- Na3DyCl6 (P21/c), Hf on Dy's site: HSE06 hybrid DFT (remark: further charges may be stable; 4f levels left out) charge-state transition level (0/+) referenced to the VBM 4.88 eV, charge-state transition level (0/+) under the CBM 1.88 eV, charge-state transition level (-/0) referenced to the VBM 6.13 eV, charge-state transition level (-/0) under the CBM 0.64 eV
- a-B61C31N8 (mass density 1.539 g cm⁻³): r2SCAN+rVV10 (remark: a learned potential made the glass) specific heat capacity in the harmonic approximation at 500 K 1.55 J/(g K), specific heat capacity in the harmonic approximation at 600 K 1.70 J/(g K)